Calculated properties

With PET-OMAD-S (machine-learned potential), we obtain for AgAlO2 [P63/mmc] a conventional cell volume (8 atoms) of 87.75 Å³.
With r²SCAN+rVV10, we obtain for Pt<sub>2</sub>In<sub>2</sub>Te<sub>5</sub> [P6<sub>3</sub>/mmc, #194] a volume of the conventional unit cell (36 atoms) of 948.2 Å³.
With DFT (LDA), we obtain for MgZnPt<sub>6</sub>O<sub>8</sub> [Pm-3, #200] a unit cell volume of 180.2 Å³ and a number of formula units Z of 1.
Calculations on Y<sub>3</sub>Au<sub>2</sub>In [P4/mmm, #123] with SOGGA yield a unit-cell volume of 139.2 Å³ and a number of formula units Z of 1.
Calculations on InAlO<sub>3</sub> [Pmn2<sub>1</sub>, #31] with SevenNet-0 (machine-learned potential) yield a cell volume V (10 atoms) of 173.4 Å³.
Calculations on Ti<sub>2</sub>Mo<sub>2</sub>Ge<sub>3</sub>Si<sub>5</sub> [Amm2, #38] with AM05 yield a cell volume V (24 atoms) of 337.3 Å³.
With DFT (r2SCAN), we obtain for LaY<sub>3</sub>Hf<sub>4</sub>O<sub>14</sub> [R-3m, #166] a volume of the conventional unit cell (hexagonal axes, 66 atoms) of 872.2 Å³.
With DFT (PBE), we obtain for AuFeOTe [Cmme, #67] a volume of the conventional unit cell of 309.4 Å³ and a number of atoms in the cell of 16.
With hybrid DFT (HSE06), we obtain for AuPd<sub>4</sub> [I4/mmm, #139] a cell volume of 155.4 Å³ and a number of atoms in the cell of 10.
With DFT (PBEsol), we obtain for ZrPtPb [F-43m, #216] a conventional cell volume (12 atoms) of 265.0 Å³.
Calculations on MgGa<sub>2</sub>SeS<sub>2</sub>Te [P1, #1] with SevenNet-0 (machine-learned potential) yield a unit cell volume of 179.8 Å³, a number of atoms in the cell of 7 and a volume per atom of 25.69 Å³.
Calculations on TiMnFe4 [F-43m] with DFT (r2SCAN) (remark: doubtful) yield a volume of the conventional unit cell (24 atoms) of 309.8 Å³.
With rev-vdW-DF2, we obtain for AgSbS<sub>2</sub> [Pnma, #62] a unit cell volume (16 atoms) of 375.1 Å³.
With DFT (LDA), we obtain for ordered Si<sub>0.5</sub>Ge<sub>0.5</sub> [Pmma, #51] a unit cell volume (4 atoms) of 83.73 Å³.
Calculations on Sr<sub>2</sub>ZrTiO<sub>6</sub> [P4/mmm, #123] with rigid-ion Morse (force field) yield a unit cell volume of 133.2 Å³ and a number of formula units Z of 1.
Calculations on Hf<sub>3</sub>SiO<sub>8</sub> [Immm, #71] with TM yield a unit cell volume (24 atoms) of 270.1 Å³.